orthorhombic tetraindium triselenide (space group No. 58) by HSEsol → magnetic moment per formula unit 0.00 μB
K2PdF6 (space group P-3m1) by r2SCAN+rVV10 → magnetic moment per formula unit 0.00 μB
BaEu3Zn2 (space group P4mm) by DFT (r2SCAN) (remark: another spin order may be lower) → magnetic moment per formula unit 22.30 μB
trigonal uranium(V,VI) oxide (space group No. 162) by DFT (r2SCAN) (remark: another spin order may be lower) → magnetic moment per formula unit 2.00 μB
tetragonal Cu3 In3 Ni2 Pd4 (space group No. 123) by DFT (r2SCAN) (remark: the magnetic order is undecided) → magnetic moment per formula unit 0.00 μB
monoclinic Fe9 Nb1 O16 (space group No. 4) by r2SCAN+U → magnetic moment per formula unit 0.00 μB
Ba15EuNi16O32 (space group Pmm2) by r2SCAN+U (remark: the magnetic order is undecided) → magnetic moment per formula unit 7.00 μB
NaCu15Ga16Te32 (space group P-4) by HSEsol → magnetic moment per formula unit 0.00 μB
CsCl-type MnHg by DFT (PBE) → magnetic moment per formula unit 0.00 μB
tetragonal O5 Y2 Zr1 (space group No. 119) by DFT (r2SCAN) → magnetic moment per formula unit 0.00 μB
orthorhombic rubidium stannate (space group No. 36) by optB86b-vdW → magnetic moment per formula unit 0.00 μB
cubic Au1 Sc1 Zn2 (space group No. 216) by DFT (PBEsol) → magnetic moment per formula unit 0.00 μB